Computed values

SrRh2B2 [I4/mmm, no. 139] by PBEsol, harmonic → ratio of the lowest phonon gap's upper edge to its lower (1 if there is no gap) by PBEsol 1.39, zero-point energy by PBEsol 55.8 meV per atom, vibrational entropy at 298 K by PBEsol 120.0 J/(mol K)